Calculated properties

Crystal & Space group & System & Functional & Remark & Result \\
\hline
C18H16Cl2N4Pd & P-1 & under 1 GPa pressure & r²SCAN & doubtful & hole mass (harmonic mean over directions) 6.468 m_e \\
InSn3Bi & Pnma & 119Sn Mössbauer spectrum & r2SCAN+rVV10 & - & mean isomer shift against CaSnO3 or SnO2 2.77 mm/s \\
Mg3Al14O24 & Cm & - & r²SCAN & - & rms displacement along one axis at 298 K (Mg) 0.064 Å; rms displacement along one axis at 298 K (Al) 0.058 Å; rms displacement along one axis at 298 K (O) 0.063 Å \\
Bi3Sb & Pmm2 & - & r2SCAN+rVV10 & - & reflectance (450 nm) 81 %; reflectance (550 nm) 80 %; reflectance (633 nm) 78 %; reflectance (650 nm) 77 % \\
ScRuC2 & P4/nmm & - & HSE06 & - & density of states within about 0.2 eV of the Fermi level 0.443 states/eV per atom; shear modulus (Hill average) 51.47 GPa; Young's modulus (Hill average) 143.1 GPa; elastic constant C11 282.8 GPa; elastic constant C12 173.2 GPa; elastic constant C13 172.6 GPa \\
Nb3Co4Ga2 & P-3m1 & - & r²SCAN & - & field gradient Vzz (Ga) -1.11 ×10²¹ V/m²; field gradient's asymmetry (Ga) 0.00; quadrupole coupling size (Ga) 4.60 MHz; highest NQR line (Ga) 2.30 MHz \\
SrAg2PbCl6 & R-3 & - & HSE06 & - & calculated band gap 4.50 eV \\
RaF2 (radium difluoride) & Fm-3m & - & HSE06 & - & electronic permittivity 2.23; refractive index 1.49; birefringence 0.000; reflectance below the gap 0.039; electronic polarisability 4.54 Å³ per formula unit \\